First-principles data

According to r²SCAN with HSE06 band edges, a film of Pt3Ir on a-HfO2 (remark: a learned potential made the glass; doubtful) has a hole barrier of 2.88 eV. At the r²SCAN with HSE06 band edges level, a film of crystalline Ni3Cd on a-HfO2, with 2 interfacial O atoms per nm² (remark: a learned potential made the glass; doubtful) shows a hole barrier of 3.33 eV. At the r²SCAN with HSE06 band edges level, a film of LaZn on silicon(110) (remark: this method failed its lab check) shows a hole barrier of 0.70 eV. At the r²SCAN with HSE06 band edges level, a film of crystalline Ta3Pt on a-Al2O3, with 2 interfacial O atoms per nm² (remark: a learned potential made the glass; doubtful) shows a hole barrier of 4.175 eV.